Calculated properties

At the SevenNet-0+D3(BJ) (machine-learned potential) level, epsilon-TeI4 ((001) biaxial strain, ε∥ = +2.4%, ε⊥ = 0) shows an E_strained − E_unstrained of 3.991 meV per atom and a half-trace of the in-plane stress tensor (compression negative) of 0.553 GPa.
According to DFT-r2SCAN, sulfur substituting for tellurium (site 1 of 2) in ordered CdSe0.6Te0.4 (space group No. 8) (on 1 of 6 sublattice sites) has a ΔE_sub of -0.58 eV.
According to DFT-HSE06, AgMnSe2 (space group P3m1) has a calculated Eg (one spin channel) of 2.43 eV.
According to DFT-r2SCAN, Ca2Rh4Ge3Sb (space group P-4m2) has a n(Rh 4d) per atom summed over filled states of 8.5, an occupied Rh 4d band center relative to the Fermi level of -2.84 eV, a n(Ge 4s) per atom summed over filled states of 1.5, an occupied Ge 4s band center relative to the Fermi level of -9.23 eV, a n(Ge 4p) per atom summed over filled states of 2.9 and an occupied Ge 4p band center relative to the Fermi level of -3.62 eV.
At the DFT-r2SCAN level, the (001) face of double perovskite Sr2InTaO6 (outermost layer 2 O, subsurface InTa, from the bulk band edges) shows a surface electron affinity of 1.52 eV.
At the r2SCAN with HSE06 band edges level, S on Hg's site in HgZnS2 (space group Pmn21) (in the growth that favours it most) (remark: further charges may be stable) shows a formation energy in the +2 charge state with the Fermi level at the valence band maximum of 0.67 eV, a formation energy in the +1 charge state with the Fermi level at the valence band maximum of 0.93 eV, a formation energy in the 0 charge state with the Fermi level at the valence band maximum of 1.49 eV, a formation energy in the -1 charge state with the Fermi level at the valence band maximum of 2.77 eV and a formation energy in the -2 charge state with the Fermi level at the valence band maximum of 3.94 eV.
According to DFT-r2SCAN, RhPtSb2 (space group No. 164) has a ρλ along the worst axis of 12.4 ×10⁻¹⁶ Ω m².
According to DFT-r2SCAN, ScCo2Ni4 (space group I4/mmm) has an intensity reflection coefficient at 450 nm of 62 %, an intensity reflection coefficient at 550 nm of 60 %, an intensity reflection coefficient at 633 nm of 61 % and an intensity reflection coefficient at 650 nm of 62 %.
At the DFT-r2SCAN level, Ni15Cu4Ga (space group No. 123) shows an ωp of 4.60 eV, an RMS Fermi velocity of 3.41 ×10⁵ m/s, a ρ0 × λ of 9.86 ×10⁻¹⁶ Ω m², a minimum unscreened plasma frequency of 4.20 eV, a highest plasma frequency ωp in any direction of 4.79 eV and a best-axis ρλ of 8.95 ×10⁻¹⁶ Ω m².
At the WC level, Pb4SnSe2Te3 (space group Imm2) (+4.5% biaxial strain in the (010) plane, other dimensions held) shows a calculated min. direct gap of 0.617 eV.
At the r2SCAN+U level, Sr2Pb2HoCu3O8 (space group P21/c) (remark: 4f levels left out) shows a hull distance of 5 meV per atom, a density of 7.77 g/cm3, a total magnetic moment without the 4f contribution of 0.00 μB per formula unit and a formation enthalpy with spin-orbit coupling of -1.986 eV per atom.
According to r2SCAN+U, NaCu4O(PO4)2Cl (space group No. 14) has a hull distance of 0.0 meV per atom and a density of 4.10 g/cm3.
According to DFT-r2SCAN, Ti2IrIn (space group P4/mmm) has an absorptive part of the interband relative permittivity at 0.5 eV of 22, an absorptive part of the interband relative permittivity at 0.75 eV of 17, an absorptive part of the interband relative permittivity at 1 eV of 27, an absorptive part of the interband relative permittivity at 1.25 eV of 25, an absorptive part of the interband relative permittivity at 1.5 eV of 29 and an absorptive part of the interband relative permittivity at 2 eV of 27.
At the DFT-HSE06 level, Al2SSe2 (space group No. 9) (+1% uniaxial deformation along [001], cell otherwise fixed) shows a calculated bandgap of 3.67 eV.
At the r2SCAN+U+rVV10 level, C5H18N2O21Se6V3 (space group No. 1) shows a formation energy per atom of -0.93 eV per atom.
At the DFT-PBEsol level, the (10-14) face of ScHf3Be4Ge4 (space group No. 164) shows a surface formation energy of 1.83 J m⁻².
At the DFT-r2SCAN level, AgBiFe2O6(O2) (space group P1) shows a silver site moment of 0.13 Bohr magnetons.
At the DFT-r2SCAN level, Fe3Ga5O12 (space group No. 146) shows a shear modulus of elasticity of 95 GPa and a Young's modulus (Y) of 249 GPa.
At the r2SCAN+U+rVV10 level, double perovskite Cs2NaFeCl6 (space group Fm-3m) (remark: the highest polar mode's) shows a transverse optical phonon frequency at the Γ point of 265 cm^-1.
According to DFT-r2SCAN, ScTiNi4Al2 (space group No. 123) has a density of states within about 0.4 eV of the Fermi energy of 0.643 states/eV per atom.
At the DFT-r2SCAN level, LaGa2Sn (space group P4/mmm) shows a density of states at the Fermi level with spin-orbit coupling of 0.56 per eV per atom.
According to DFT-r2SCAN, KLa(NH2)4 (space group No. 15) has a zz component of the K electric-field-gradient tensor in its principal axis system of 1.58 ×10²¹ V/m², a quadrupole asymmetry parameter for potassium of 0.45, a magnitude of e²qQ/h at the K site of 2.31 MHz, a highest NQR transition frequency for K of 1.19 MHz, a zz component of the La electric-field-gradient tensor in its principal axis system of -4.94 ×10²¹ V/m² and a quadrupole asymmetry parameter for lanthanum of 0.74.
At the DFT-r2SCAN level, V2MoRh3 (space group No. 123) shows a net magnetization of 0.00 μB per atom.
At the r2SCAN+rVV10 level, Cs11RbO3 (space group No. 31) shows a formation energy per atom of -0.74 eV per atom.